When Ba2P (space group R-3m) is calculated with r2SCAN, the phonon-limited electrical resistivity at 300 K in the lowest-resistivity direction is 12.55 μΩ·cm, the resistivity anisotropy ρ_max/ρ_min is 10.19, the phonon-limited resistivity at 77 K from the Ziman formula (r2SCAN) is 3.43 μΩ·cm, the r2SCAN phonon-limited TCR at 300 K is 0.351 % per K, the τ_Drude (300 K, r2SCAN) is 72.0 fs and the intraband plasma energy at the r2SCAN level is 1.95 eV.